Calculated properties

Q: What does r²SCAN give for BaRh (#62)?
A: The colour parameter L* is 77, the a* is 0.00, the CIELAB yellow-blue coordinate b* is 3 and the CIE 1976 a,b chroma is 3.

Q: What does r²SCAN give for BaAu2Zn3 (#191)?
A: The colour parameter L* is 88, the a* is 0.00, the CIELAB yellow-blue coordinate b* is 5 and the CIE 1976 a,b chroma is 5.

Task: estimate the r²SCAN result for La4CuGa (#11).
Answer: colour parameter L* 85, a* -1, CIELAB yellow-blue coordinate b* 5 and CIE 1976 a,b chroma 5

Q: What does r²SCAN give for RuTaO4 (#109)?
A: The colour parameter L* is 59, the a* is -4, the CIELAB yellow-blue coordinate b* is -4 and the CIE 1976 a,b chroma is 5.